Simulation summary

| Crystal | Space group | System | Theory | Remark | Result |
|---|---|---|---|---|---|
| monoclinic N2S3Cl2 | #4 | 2D slab, 3-layer | HSE03 | doubtful | surface electron affinity 4.15 eV |
| tetragonal Pb9O4Br10 | #85 | (001) surface plane, terminated by a half layer of Br over 5 Br, from the bulk band edges | HSE06 | - | surface electron affinity 3.52 eV |
| orthorhombic SrCaZnSb2 | #36 | (010) surface plane, terminated by Sr over Sb, from the bulk band edges | HSE06 | - | surface electron affinity 2.09 eV |
| MnF5 | P21 | (001) surface, ending in half a plane of F over F, Mn, half a plane of F and F, from the bulk band edges | r²SCAN+rVV10 | The electron affinity lies outside the usual range, so it may be wrong | surface electron affinity 9.37 eV |
| orange HgI2 | #141 | 2D slab, layer number N = 1 | PBEsol+D3(BJ) | - | surface electron affinity 4.46 eV |
| tetragonal CsSbClF3 | #121 | (112) surface plane, terminated by a half layer of Cl over 2 Cs, from the bulk band edges | r2SCAN | - | surface electron affinity 1.96 eV |
| triclinic C6H8Li2O4 | #2 | (001) surface plane, terminated by H over H and 2 H, from the bulk band edges | HSE06 | - | surface electron affinity 0.16 eV |
| RbScO2 | - | thin film exposing the (110) face, thickness: approx. 10 Å, indexing: ordered cell, substitution: Cs for outermost Rb | HISS | - | electron affinity 1.03 eV |